{"compound": "Cs2KWF6", "space_group": "Fm-3m", "method": "DFT (r2SCAN)", "density of states within about 0.2 eV of the Fermi level [states/eV per atom]": 1.632}
{"compound": "Ru5Rh", "space_group": "C2/m", "system": "(100) surface, 14.1 Å film", "method": "TM", "density of states within about 0.2 eV of the Fermi level [states/eV per atom]": 1.056}
{"compound": "ScRu2Bi", "system": "(110)-cut slab, with a thickness of about 9 Å", "method": "optPBE-vdW", "remark": "doubtful", "density of states within about 0.2 eV of the Fermi level [states/eV per atom]": 0.715}
{"compound": "La2BCl", "space_group": "R-3m", "method": "LDA (VWN)", "density of states within about 0.2 eV of the Fermi level [states/eV per atom]": 0.990, "mean Fermi velocity [10⁵ m/s]": 1.598}
{"compound": "Ba5Zn4Ga(101) slab", "space_group": "P4/mmm", "system": "11.7 Å slab", "method": "DFT (PBEsol)", "remark": "doubtful", "density of states within about 0.2 eV of the Fermi level [states/eV per atom]": 0.855}
{"compound": "NbCr3", "space_group": "Immm", "system": "using the VCr3 cell parameters", "method": "hybrid DFT (HSE06)", "density of states within about 0.2 eV of the Fermi level [states/eV per atom]": 0.448, "mean Fermi velocity [10⁵ m/s]": 6.551}
{"compound": "Ta4Rh", "system": "(110) film, about 10 Å thick ({310} on the underlying cubic axes), with Nb for the outermost Ta", "method": "hybrid DFT (HSE06)", "density of states within about 0.2 eV of the Fermi level [states/eV per atom]": 0.914}
{"compound": "L12 TiIr3", "space_group": "Pm-3m", "system": "+1% biaxial strain in the (111) plane", "method": "hybrid DFT (HSE06)", "density of states within about 0.2 eV of the Fermi level [states/eV per atom]": 0.497, "mean Fermi velocity [10⁵ m/s]": 5.641, "energy relative to the unstrained cell [meV/atom]": 6.738, "mean in-plane stress, positive in tension [GPa]": 7.447}